Simulation summary

- CaTi3O7 (space group Pnma), In on Ca's site: the study of a defect in HSE06 (with r2SCAN's lattice and size correction) defect's acceptor level by HSE06, above the valence-band top 4.50 eV, defect's deepest level by HSE06, from the nearer band edge 0.65 eV, In's donor level below the conduction-band bottom, by HSE06 0.65 eV